First-principles data

PBEsol+DMFT at 600 K with a fixed double counting, paramagnetic run on CrRu2Rh2 in I4/mmm finished: paramagnet's gap by DMFT = 0.0 eV, mass enhancement by DMFT = 1.69, electronic heat capacity coefficient γ by DMFT, per formula unit = 23.3 mJ/(mol K²), instantaneous local moment by DMFT = 2.53 μB, lasting local moment by DMFT = 1.35 μB
r2SCAN+DMFT at 600 K with a fixed double counting, paramagnetic run on gamma-phase Ni2Zn11 finished: paramagnet's gap by DMFT = 0.0 eV, mass enhancement by DMFT = 1.06, electronic heat capacity coefficient γ by DMFT, per formula unit = 3.5 mJ/(mol K²), largest instantaneous local moment along one axis by DMFT = 0.85 μB, paramagnet's largest lasting local moment along one axis by DMFT = 0.01 μB
r2SCAN+DMFT at 600 K with a fixed double counting, paramagnetic run on Co2Ni6Cu2H5 in P-3m1, double counting: fixed, bands: r2scan, kelvin: 600 finished: paramagnet's gap by DMFT = 0.0 eV, paramagnet's largest lasting local moment along one axis by DMFT = 0.94 μB, largest instantaneous local moment along one axis by DMFT = 1.66 μB